formula; space group; theory; result
TiMo2Se6; P3m1; rev-vdW-DF2; "conventional cell volume 186.7 Å³; number of formula units Z 1"
SnSi3C4; Cm; GFN1-xTB (tight binding); "conventional cell volume 185.6 Å³; number of formula units Z 2"
TaPt8; I4/mmm; r2SCAN+D3(BJ)-ATM; "conventional cell volume 276.2 Å³; number of formula units Z 2"
Ba2CaRuO6; Fm-3m; DFT-r2SCAN; "conventional cell volume 580.8 Å³; number of formula units Z 4"
ZrNiRh2; Pmmm; DFT-r2SCAN; "conventional cell volume 57.95 Å³; number of formula units Z 1"
NH4F; P63mc; r2SCAN+rVV10; conventional cell volume (Z = 2) 120.5 Å³
V2Al; I4/mmm; DFT-r2SCAN; conventional cell volume (Z = 2) 84.22 Å³
Sc2ZrTe4; C2/m; DFT-r2SCAN; "conventional cell volume (14 atoms) 401.7 Å³; volume per atom 28.69 Å³"
Ba2GeS5; Cm; r2SCAN+rVV10; "conventional cell volume 433.6 Å³; number of atoms in the cell 16"
RaCuSi2O6; I4/mmm; r2SCAN+U; conventional cell volume (40 atoms) 574.8 Å³
TiRuAl5; P4/mmm; PET-OMAD-S (machine-learned potential); "conventional cell volume 111.3 Å³; number of formula units Z 1; volume per atom 15.90 Å³"
Heusler alloy Ru2TiGe; -; DFT-HSE06; "conventional cell volume 217.1 Å³; number of atoms in the cell 16; volume per atom 13.57 Å³"
K2ZnO2; Ibam; r2SCAN+rVV10; "conventional cell volume 327.8 Å³; number of atoms in the cell 20"
Ta2W3CN4; P3m1; r2SCAN+D3(BJ); "conventional cell volume 103.6 Å³; number of atoms in the cell 10; volume per atom 10.36 Å³"
delafossite copper scandium oxide; R-3m; DFT-r2SCAN; "conventional cell volume (hexagonal axes) 152.4 Å³; number of atoms in the cell 12"
C10H14Cl6S2Sb2; P21/c; r2SCAN+rVV10; conventional cell volume (Z = 2) 954.0 Å³